Simulation summary

## HoPtSn (P-62m)
r2SCAN meta-GGA results
C_v(50 K): 36.3 J/(mol K)
C_v(100 K): 60.3 J/(mol K)
C_v(200 K): 70.8 J/(mol K)
C_v(298 K): 72.9 J/(mol K)
C_v(600 K): 74.4 J/(mol K)
C_v(1000 K): 74.7 J/(mol K)

## non-crystalline Se-Sb-Ag (39 at.% Sb and 5 at.% Ag, balance Se)
r2SCAN+rVV10 results
remark: a learned potential made the glass
vibrational entropy at 300 K: 5.51 k_B per atom
ZPVE: 21.2 meV atom⁻¹

## Ca2Ni6P3 (P-62m)
r2SCAN meta-GGA results
energy above the convex hull: 53 meV atom⁻¹
E_coh per atom: 4.54 eV per atom
N(E_F): 0.40 per eV per atom
Sommerfeld constant without mass enhancement: 10.4 mJ/(mol K²)
mass density: 5.67 g/cm³

## GaBiO3 (Pmc21)
r2SCAN meta-GGA results
vibrational entropy at 50 K: 12.0 J/(mol K)
vibrational entropy at 100 K: 34.0 J/(mol K)
vibrational entropy at 200 K: 78.5 J/(mol K)
vibrational entropy at 298 K: 115.0 J/(mol K)
vibrational entropy at 600 K: 191.5 J/(mol K)
vibrational entropy at 1000 K: 253.0 J/(mol K)

## magnesium nitrate (Mg(NO3)2) (Pa-3)
r2SCAN meta-GGA results
C_v(50 K): 27.9 J/(mol K)
C_v(100 K): 70.2 J/(mol K)
C_v(200 K): 110.7 J/(mol K)
C_v(298 K): 135.9 J/(mol K)
C_v(600 K): 181.8 J/(mol K)
C_v(1000 K): 205.2 J/(mol K)
measured: heat capacity 33.92 cal/(mol K) (298 K)

## Rb2K4AuO (P1)
r2SCAN meta-GGA results
energy above the convex hull: 31 meV atom⁻¹
E_coh per atom: 1.89 eV per atom
N(E_F): 0.40 per eV per atom
Sommerfeld constant without mass enhancement: 7.52 mJ/(mol K²)
mass density: 2.35 g/cm³
formation energy per atom including spin-orbit coupling: -0.485 eV per atom

## non-crystalline silicon yttrium oxide (Y/(Si+Y) = 0.26)
r2SCAN+rVV10 results
remark: a learned potential made the glass
vibrational entropy at 300 K: 1.91 k_B per atom
ZPVE: 94.4 meV atom⁻¹

## a-Fe-P-Mo-B (18 at.% P, 6 at.% Mo and 5 at.% B, balance Fe)
r2SCAN meta-GGA results
remark: a learned potential made the glass
vibrational entropy at 300 K: 3.31 k_B per atom
ZPVE: 42.1 meV atom⁻¹

## nickel(III) oxide (Ni2O3) (R-3m), at 4.5 GPa
PBEsol+DMFT results
Sommerfeld coefficient: 6.565 mJ/(mol K²)

## CoFeScP2 (I-4m2)
r2SCAN meta-GGA results
energy above the convex hull: 37 meV atom⁻¹
E_coh per atom: 4.94 eV per atom
N(E_F): 0.45 per eV per atom
Sommerfeld constant without mass enhancement: 5.25 mJ/(mol K²)
mass density: 5.89 g/cm³

## Au6Ag2Pt (C2/m)
r2SCAN meta-GGA results
energy above the convex hull: 45 meV atom⁻¹
E_coh per atom: 3.56 eV per atom
N(E_F): 0.28 per eV per atom
Sommerfeld constant without mass enhancement: 5.94 mJ/(mol K²)
mass density: 16.94 g/cm³
formation energy per atom including spin-orbit coupling: -0.003 eV per atom

## a-Co-B-Y-Fe (27 at.% B, 18 at.% Y and 10 at.% Fe, balance Co)
r2SCAN meta-GGA results
remark: a learned potential made the glass
vibrational entropy at 300 K: 3.12 k_B per atom
ZPVE: 49.7 meV atom⁻¹

## ThBaCs2S4 (P2/m)
r2SCAN+rVV10 results
vibrational entropy at 50 K: 59.2 J/(mol K)
vibrational entropy at 100 K: 137.6 J/(mol K)
vibrational entropy at 200 K: 252.0 J/(mol K)
vibrational entropy at 298 K: 326.4 J/(mol K)
vibrational entropy at 600 K: 462.4 J/(mol K)
vibrational entropy at 1000 K: 564.0 J/(mol K)

## Hf2B3 (Cmcm)
r2SCAN meta-GGA results
energy above the convex hull: 7 meV atom⁻¹
E_coh per atom: 7.21 eV per atom
N(E_F): 0.23 per eV per atom
Sommerfeld constant without mass enhancement: 2.75 mJ/(mol K²)
mass density: 11.67 g/cm³
formation energy per atom including spin-orbit coupling: -0.957 eV per atom

## Mg30YSrO32 (P4/mmm)
r2SCAN meta-GGA results
energy above the convex hull: 98 meV atom⁻¹
E_coh per atom: 5.20 eV per atom
N(E_F): 0.03 per eV per atom
Sommerfeld constant without mass enhancement: 3.8 mJ/(mol K²)
mass density: 3.71 g/cm³

## InZr3N (Cmcm)
r2SCAN meta-GGA results
energy above the convex hull: 0.0 meV atom⁻¹
E_coh per atom: 5.91 eV per atom
N(E_F): 0.48 per eV per atom
Sommerfeld constant without mass enhancement: 5.65 mJ/(mol K²)
mass density: 7.21 g/cm³

## In3Pd3Mg2 (P63/mcm)
r2SCAN meta-GGA results
energy above the convex hull: 40 meV atom⁻¹
E_coh per atom: 3.42 eV per atom
N(E_F): 0.22 per eV per atom
Sommerfeld constant without mass enhancement: 4.08 mJ/(mol K²)
mass density: 7.98 g/cm³

## Ag2MgBa5 (I4/mcm)
r2SCAN meta-GGA results
energy above the convex hull: 2 meV atom⁻¹
E_coh per atom: 2.35 eV per atom
N(E_F): 0.78 per eV per atom
Sommerfeld constant without mass enhancement: 14.72 mJ/(mol K²)
mass density: 4.33 g/cm³

## non-crystalline aluminum potassium silicon strontium oxide (K/(Al+K+Si+Sr) = 0.25, Si/(Al+K+Si+Sr) = 0.16, Sr/(Al+K+Si+Sr) = 0.13)
r2SCAN+rVV10 results
remark: a learned potential made the glass
vibrational entropy at 300 K: 2.31 k_B per atom
ZPVE: 79.6 meV atom⁻¹

## Rh2Mg9Ba (I41/amd)
r2SCAN meta-GGA results
energy above the convex hull: 14 meV atom⁻¹
E_coh per atom: 2.61 eV per atom
N(E_F): 0.50 per eV per atom
Sommerfeld constant without mass enhancement: 14.2 mJ/(mol K²)
mass density: 3.49 g/cm³

## In4IrRhLa2 (Amm2)
r2SCAN meta-GGA results
energy above the convex hull: 2 meV atom⁻¹
E_coh per atom: 4.49 eV per atom
N(E_F): 0.43 per eV per atom
Sommerfeld constant without mass enhancement: 8.08 mJ/(mol K²)
mass density: 9.20 g/cm³
formation energy per atom including spin-orbit coupling: -0.731 eV per atom

## Ca3Rh4Al12 (P63/mmc)
r2SCAN meta-GGA results
energy above the convex hull: 0.0 meV atom⁻¹
E_coh per atom: 4.51 eV per atom
N(E_F): 0.27 per eV per atom
Sommerfeld constant without mass enhancement: 12.0 mJ/(mol K²)
mass density: 4.44 g/cm³

## ZnRu4Zr3 (R-3m)
r2SCAN meta-GGA results
energy above the convex hull: 2 meV atom⁻¹
E_coh per atom: 6.04 eV per atom
N(E_F): 0.38 per eV per atom
Sommerfeld constant without mass enhancement: 7.12 mJ/(mol K²)
mass density: 9.48 g/cm³

## VRbTe3 (C2221)
PBEsol+DMFT results
Sommerfeld coefficient: 4.010 mJ/(mol K²)